Within SG4, Ca4Pd3PtZn2 (space group C2) is found to have a DOS within ~0.2 eV of EF of 0.403 states/eV per atom.
Within PBEsol, NiPd2Te2 (space group Ibam) is found to have a DOS within ~0.2 eV of EF of 0.570 states/eV per atom.
Within r2SCAN, CoSn4 (100) (space group P4/nbm) (12.4 Å thick layer) (remark: doubtful) is found to have a DOS within ~0.2 eV of EF of 0.474 states/eV per atom.
Ag2Si2Y (space group I4/mmm) was studied in BEEF-vdW, where its DOS within ~0.2 eV of EF equals 0.219 states/eV per atom, its G_Hill equals 52.13 GPa, its isotropic Young's modulus in the Voigt–Reuss–Hill (VRH) scheme equals 132.2 GPa, its second-order elastic constant C11 equals 148.7 GPa, its second-order elastic constant C12 equals 65.42 GPa and its second-order elastic constant C13 equals 66.58 GPa.